Simulation summary

Ac1 Fe1 O6 Sr1 Ta1 (space group P2_1)
functional: r2SCAN+U
magnetic moment per atom: 0.00 μ_B/atom

Li2 Rh2 Sn2 Ti1 Zr1 (space group P-4m2)
functional: r2SCAN + spin-orbit coupling
spin splitting of the valence band: 2 meV
α (VB spin splitting): 0.06 eV Å
spin-splitting energy ΔE (CB): 0.00 meV

B1 Mn1 W1 (space group Fmmm), (101) face
functional: r2SCAN
surface energy σ: 2.75 J/m^2

Mg1 Se2 Zn1 (space group Pmn2_1), (010) face, ZnSe-terminated, with MgSe beneath, from the bulk band edges
functional: r2SCAN+rVV10
surface ionization energy: 6.46 eV